Simulation summary

Sr5Si3 contact to Si(001), with interfacial B | r²SCAN | interface energy 0.26 J/m²
calcium thiogallate (I4/m, tetragonal) | r²SCAN | mean electron mass 0.62 electron masses
Pd5AuAl6 (Cmmm) | r²SCAN | mean Bader basin volume (Pd) 21.7 Å³ | mean Bader basin volume (Au) 24.9 Å³ | mean Bader basin volume (Al) 6.7 Å³
Ba2MgBiSb (Cmc21), at 300 K | r2SCAN+rVV10 | lattice thermal conductivity 1.6 W/(m K) | isotopically pure lattice thermal conductivity 1.6 W/(m K) | lattice thermal conductivity in 100 nm grains 1.1 W/(m K) | lattice thermal diffusivity 1.5 mm²/s | isochoric heat capacity 1.04 MJ/(m³ K) | heat capacity weighted anharmonic linewidth percent of frequency 1.7
intermetallic MoMnGa (I4mm, tetragonal) | r²SCAN | net moment 0.00 μB per atom
lithium titanium fluoride (LiTiF5) (C2/c, monoclinic), F-site O (O_F), 4e (0, 0.93, 0.25) | r2SCAN with HSE06 band edges (remark: further charges may be stable) | unpaired electrons (charge +2) 1 | unpaired electrons (charge +1) 0.00 | unpaired electrons (charge 0) 1 | unpaired electrons (charge -1) 0.00
calcium yttrium copper silicide (CaYCuSi3) (Fmmm, orthorhombic) | r²SCAN | wavelength (dip in reflectance) 440 nm | reflectance (dip in reflectance) 40 %
y-yttrium disilicate, electrons in the conduction band | r2SCAN+SOC | Seebeck coefficient at 900 K (doping 1e+18 per cm³) -551 μV/K | Seebeck coefficient at 900 K (doping 1e+19 per cm³) -354 μV/K | Seebeck coefficient at 900 K (doping 1e+20 per cm³) -172 μV/K | Seebeck coefficient at 900 K (doping 1e+21 per cm³) -70 μV/K
magnesium gallium oxide (Mg6GaO8) (Fm-3m, cubic) | r²SCAN | computed band gap 0.00 eV
HfZr3O (P-1) | r²SCAN | volume 18.9 Å³ per atom
barium titanium ruthenium oxide (Ba4TiRu3O12) (R-3m, rhombohedral) | HSE06 | computed least direct gap 1.45 eV
monoclinic SrBi2O4(100) with a tetragonal LaOCl(001) overlayer | r2SCAN+rVV10 with HSE06 band edges | valence offset (film less substrate) -2.40 eV | conduction offset (film less substrate) -0.34 eV